First-principles data

pyrochlore Yb2Ti2O7 / r2SCAN meta-GGA / cell volume V (Z = 8) 1006 Å³
GdInSe2 (R-3m) / r2SCAN+rVV10 / cell volume V (hexagonal axes, Z = 3) 342.5 Å³
Cd2Zn2Se3S (Fmm2) / PET-OMat-S (machine-learned potential) / cell volume V 821.9 Å³ / number of formula units Z 4 / volume per atom 25.68 Å³
ZrSiO4 (P2) / DFT (PBEsol) / cell volume V 340.1 Å³ / number of formula units Z 3
GdAg3P3 (No. 63) / PBE+U / cell volume V 594.4 Å³ / number of formula units Z 4
YSc5N6 (No. 47) / DFT (PBEsol) / cell volume V (12 atoms) 140.1 Å³
MnFe3Ga (No. 11) / r2SCAN meta-GGA / cell volume V 126.2 Å³ / number of formula units Z 2 / volume per atom 12.62 Å³
ScGe2GaSe5 (No. 156) / r2SCAN+rVV10 / cell volume V 211.1 Å³ / number of formula units Z 1
CuAu-ordered GaAlAs2 / r2SCAN+rVV10 / cell volume V 90.48 Å³ / number of formula units Z 1 / volume per atom 22.62 Å³
body-centered cubic Si (No. 229) / OFR2 / cell volume V 28.78 Å³ / number of atoms in the cell 2 / volume per atom 14.39 Å³
ilmenite-type LiTaO3 / DFT (PBE) / cell volume V (hexagonal axes) 344.4 Å³ / number of atoms in the cell 30
YCuOSe (No. 129) / MS-PBEl / cell volume V 131.8 Å³ / number of formula units Z 2 / volume per atom 16.47 Å³
BaCaMnZn2As2O2 (No. 107) / SevenNet-0 (machine-learned potential) / cell volume V 340.1 Å³ / number of formula units Z 2
MgCoTi2O6 (R3) / PET-OMat-S (machine-learned potential) / cell volume V (hexagonal axes) 316.8 Å³ / number of formula units Z 3
AlN (No. 194) / rVV10 / cell volume V 62.90 Å³ / number of formula units Z 2 / volume per atom 15.73 Å³
ScMo2In4 (No. 139) / HSE06 hybrid DFT / cell volume V 279.1 Å³ / number of formula units Z 2
tetragonal NdVO4 / HSE06 hybrid DFT / cell volume V (24 atoms) 347.3 Å³ / volume per atom 14.47 Å³
Ti2FeIr2CuIn2 (P-4m2) / r2SCAN meta-GGA / cell volume V 123.1 Å³ / number of formula units Z 1 / volume per atom 15.39 Å³
LiN3 (No. 12) / PET-OMAD-S (machine-learned potential) / cell volume V (8 atoms) 84.71 Å³
ZnCu (No. 51) / SevenNet-0 (machine-learned potential) / cell volume V 51.86 Å³ / number of atoms in the cell 4
CH5NO2 (No. 7) / r2SCAN+D3(BJ) / cell volume V 151.9 Å³ / number of atoms in the cell 18
La3Pt2Zn3 (No. 63) / r2SCAN meta-GGA / cell volume V (32 atoms) 762.2 Å³ / volume per atom 23.82 Å³
Ta4Os2Ge3 (No. 46) / r2SCAN meta-GGA / cell volume V (Z = 4) 568.8 Å³ / volume per atom 15.80 Å³
Ca6ZrO8 (Fm-3m) / r2SCAN meta-GGA / cell volume V 868.8 Å³ / number of atoms in the cell 60